Computed values

Within r²SCAN, Zr3Mn2Au [P4/mmm] is found to have a distance to the convex hull of 96 meV per atom, a cohesive energy of 4.71 eV per atom, a total DOS at the Fermi energy of 0.70 per eV per atom, an unrenormalized Sommerfeld coefficient γ0 of 9.90 mJ/(mol K²), a ρ_calc of 8.34 g/cm3 and a ΔEf with SOC of -0.226 eV per atom. Within r²SCAN+U, CaNi2O(PO4)2 [Pnma] is found to have a distance to the convex hull of 85 meV per atom, a total DOS at the Fermi energy of 0.12 per eV per atom, an unrenormalized Sommerfeld coefficient γ0 of 3.9 mJ/(mol K²) and a ρ_calc of 3.81 g/cm3. Within r²SCAN, BaMg2In4Al [R-3m] is found to have a distance to the convex hull of 131 meV per atom, a cohesive energy of 2.55 eV per atom, a total DOS at the Fermi energy of 0.39 per eV per atom, an unrenormalized Sommerfeld coefficient γ0 of 7.44 mJ/(mol K²) and a ρ_calc of 5.12 g/cm3. MgCu3Zn9 [C2/m] was studied in r²SCAN, where its distance to the convex hull equals 28 meV per atom, its cohesive energy equals 2.14 eV per atom, its total DOS at the Fermi energy equals 0.26 per eV per atom, its unrenormalized Sommerfeld coefficient γ0 equals 7.8 mJ/(mol K²) and its ρ_calc equals 7.28 g/cm3. Hf2Ir3Pt3 [Pmmm] was studied in r²SCAN, where its distance to the convex hull equals 17 meV per atom, its cohesive energy equals 7.38 eV per atom, its total DOS at the Fermi energy equals 0.50 per eV per atom, its unrenormalized Sommerfeld coefficient γ0 equals 9.36 mJ/(mol K²), its ρ_calc equals 20.17 g/cm3 and its ΔEf with SOC equals -0.973 eV per atom. ZrVFe [Imma] was studied in r²SCAN, where its distance to the convex hull equals 0.0 meV per atom, its cohesive energy equals 5.12 eV per atom, its total DOS at the Fermi energy equals 0.69 per eV per atom, its unrenormalized Sommerfeld coefficient γ0 equals 4.89 mJ/(mol K²) and its ρ_calc equals 6.94 g/cm3. Ag2Ir3O8 [C2/m] was studied in r²SCAN, where its distance to the convex hull equals 98 meV per atom, its cohesive energy equals 4.44 eV per atom, its total DOS at the Fermi energy equals 0.41 per eV per atom, its unrenormalized Sommerfeld coefficient γ0 equals 12.7 mJ/(mol K²), its ρ_calc equals 8.98 g/cm3 and its ΔEf with SOC equals -0.640 eV per atom. Within r²SCAN, MnNiRuZn [P4mm] is found to have a distance to the convex hull of 47 meV per atom, a cohesive energy of 4.07 eV per atom, a total DOS at the Fermi energy of 0.64 per eV per atom, an unrenormalized Sommerfeld coefficient γ0 of 6.00 mJ/(mol K²) and a ρ_calc of 9.22 g/cm3.